DFT results

Q: What does r2SCAN+rVV10 give for Mg3GeS4 (Cmmm)?
A: The magnetic moment is 0.00 μB per atom.